MS-B86bl gives Mo$_4$W$_5$ (space group No. 164) a unit-cell volume of 141.2 Å³ and a number of formula units Z of 1.
r²SCAN predicts that Cu2PdZn3 (space group P4/mmm) has a unit-cell volume (Z = 1) of 77.77 Å³.
r²SCAN gives AgAlTi$_2$O$_6$ (space group No. 6) a unit-cell volume (80 atoms) of 876.8 Å³.
PET-OMAD-S+D3(BJ) (machine-learned potential) predicts that ZnWO4 (space group P2/c) has a unit-cell volume of 129.1 Å³, a number of formula units Z of 2 and a volume per atom of 10.76 Å³.
r²SCAN+rVV10 gives TlInI$_2$ (space group No. 51) a unit-cell volume of 297.4 Å³ and a number of atoms in the cell of 8.
GGA-PBEsol predicts that ScGa$_2$YN$_4$ (space group No. 25) has a unit-cell volume of 108.7 Å³, a number of formula units Z of 1 and a volume per atom of 13.58 Å³.
PET-OMat-S (machine-learned potential) predicts that SrGa$_2$As$_2$ (space group No. 14) has a unit-cell volume (20 atoms) of 501.1 Å³.
GGA-PBEsol gives ordered Ge$_{0.25}$Si$_{0.75}$O$_2$ (space group No. 65) a unit-cell volume of 197.7 Å³, a number of atoms in the cell of 24 and a volume per atom of 8.239 Å³.